Calculated properties

Task: estimate the r2SCAN+rVV10 shifted to the HSE06 gap result for LuSbI₆ (No. 5).
Answer: n∞ 2.42, electronic dielectric constant 5.85, RI at 589 nm 2.65, Δn (long-wavelength limit) 0.073, birefringence Δn at 589 nm 0.113 and Abbe number 7.1

Task: estimate the r2SCAN+rVV10 shifted to the HSE06 gap result for C₁₄H₁₈CdO₁₂S₂ (No. 2).
Answer: n∞ 1.77, electronic dielectric constant 3.12, RI at 589 nm 1.81, Δn (long-wavelength limit) 0.351, birefringence Δn at 589 nm 0.402 and Abbe number 24

Task: estimate the r2SCAN shifted to the HSE06 gap result for BaSe₂O₅ (No. 14).
Answer: n∞ 1.87, electronic dielectric constant 3.50, RI at 589 nm 1.91, Δn (long-wavelength limit) 0.051, birefringence Δn at 589 nm 0.052 and Abbe number 34

Task: estimate the r2SCAN+rVV10 shifted to the HSE06 gap result for CsNaLiAs (cesium sodium lithium arsenide) (No. 11).
Answer: n∞ 2.49, electronic dielectric constant 6.22, RI at 589 nm 2.99, Δn (long-wavelength limit) 0.160, birefringence Δn at 589 nm 0.504 and direct absorption onset at α = 1 μm⁻¹ 1.49 eV